Hf4MnN2 [Cmcm, no. 63]; r2SCAN meta-GGA; magnetic moment per formula unit 0.00 μB
V2CrRh5 [Amm2, no. 38]; DFT (PBEsol) (remark: not the ground state); total spin moment per formula unit 1.86 μB
Mg2PtHg [Fm-3m, no. 225]; r2SCAN meta-GGA; total magnetic moment per formula unit 0.00 μB
α-cerium dicarbide; MS2 (remark: in its own antiferromagnetic order); total magnetic moment 0.00 μB/formula unit
Cr2SnTe5 [P21/m, no. 11]; r²SCAN+rVV10 (remark: the magnetic order is undecided); net moment m per formula unit 1.91 Bohr magnetons
Co8Al3B [P422, no. 89]; DFT (PBEsol) (remark: another spin order may be lower); net moment 8.27 μB/formula unit
bismuth cobaltate [Cc, no. 9]; r²SCAN+U; magnetic moment 0.00 μB/formula unit
Rb2ZrI6 [Fm-3m, no. 225]; DFT (PBE); magnetic moment 0.00 μB/formula unit
Cs2Li4IrO6 [P-3m1, no. 164]; r2SCAN meta-GGA; total spin moment 0.00 μB/formula unit
NiCoAlO4 [I-42d, no. 122]; r2SCAN meta-GGA; total magnetization 0.00 μB per formula unit
Hf3B3C [Cmcm]; DFT (PBEsol); net magnetic moment 0.00 μB/formula unit
CoF2 [P42/mnm]; r²SCAN+U (remark: in its own antiferromagnetic order); net moment per formula unit 0.00 μB
Co3PdPtNi3 [Fmmm, no. 69]; DFT (PBEsol) (remark: another spin order may be lower); total spin moment 8.27 μB/formula unit
YZrP [I4/mmm, no. 139]; r2SCAN meta-GGA; total spin moment 0.4 μB/formula unit
Zr2Ga [I4/mcm, no. 140]; optB86b-vdW; total spin moment per formula unit 0.00 μB
Be2WMoO8 [P3221, no. 154]; r²SCAN+U; net moment per formula unit 0.00 μB